{"compound": "Bi2TeSe2", "space_group": "C2/m", "method": "BEEF-vdW", "E_mix (ref. Bi2Te3 and Bi2Se3, both R-3m) [meV atom⁻¹]": -7.000}